- silicon disulfide [P6₃22, No. 182]: rVV10 volume of the conventional unit cell 342.2 Å³, number of atoms in the cell 12
- ZnGaPS [R3m]: WC volume of the conventional unit cell (hexagonal axes, 12 atoms) 239.0 Å³
- Ag₃K₃As₂ [R3̄m, No. 166]: HSE06 hybrid DFT volume of the conventional unit cell (hexagonal axes) 684.5 Å³, number of formula units Z 3
- Zn₂AuTa [Cmmm, No. 65]: DFT (PBEsol) unit cell volume (Z = 2) 123.3 Å³, volume per atom 15.42 Å³